compound & symmetry & case & functional & remark & enthalpy of formation [eV/atom] & experiment \\
\hline
ZrTiSbAs & P-3m1 & - & DFT (r2SCAN) & - & -0.98 & - \\
Mg3NiSb & R3m & - & r2SCAN+rVV10 & - & -0.24 & - \\
Ga3Se4 & P-43m & - & r2SCAN+rVV10 & - & -0.55 & - \\
Ti4AlCN2 & P63/mmc & - & DFT (r2SCAN) & - & -1.40 & - \\
Ti2InC & P63/mmc & - & RPA@r2SCAN & - & -0.73 & - \\
TaTiMo2 & Cmmm & - & DFT (PBEsol) & - & -0.08 & - \\
NiCu3 & Pm-3m & - & hybrid DFT (HSE06) & - & 0.07 & - \\
gamma-Cu3Sn & Fm-3m & - & DFT (r2SCAN) & - & 0.09 & Cu3Sn (phase not stated): formation enthalpy = -8 kcal/mol \\
AgZnInSe3 & Cm & - & optB88-vdW & doubtful: it includes the strain energy of another functional's geometry & -0.48 & - \\
Y2AlGe2 & Immm & - & DFT (r2SCAN) & - & -0.82 & - \\
LaZrN2 & R-3m & - & DFT (r2SCAN) & - & -1.76 & - \\
Mn3CoSb5 & C2221 & - & r2SCAN+rVV10 & - & -0.15 & - \\
CoGeRuO6 & P-31c & - & r2SCAN+U & - & -1.33 & - \\
BaMnAsO6 & P312 & - & r2SCAN+U & - & -1.94 & - \\
MnPd9In2 & P4/mmm & - & DFT (r2SCAN) & - & -0.43 & - \\
Zr5ZnSb3 & P63/mcm & - & DFT (r2SCAN) & - & -0.81 & - \\
Ba(IO3)2·H2O & C2/c & - & r2SCANh & - & -1.09 & formation enthalpy = -1337 kJ/mol for Ba(IO3)2(H2O) (monoclinic, 298 K) \\
Li3Al2GaO6 & C2/m & - & RPA@r2SCAN & doubtful: it includes the strain energy of another functional's geometry & -2.77 & - \\
chalcopyrite lithium indium telluride & - & - & RPBE & - & -0.66 & - \\
TaNb3Rh4In2 & Amm2 & - & DFT (PBEsol) & - & -0.37 & - \\
Ti6ZnSn & P4/mmm & 2 + 2 superlattice & DFT (PBEsol) & - & -0.22 & - \\
CeYN2 & R-3m & - & DFT (PBEsol) & - & -1.69 & - \\
Be2GeSiP4 & I-4 & - & DFT (PBEsol) & - & -0.33 & - \\
Rb6Sn2S7 & P212121 & - & r2SCAN+rVV10 & - & -1.20 & - \\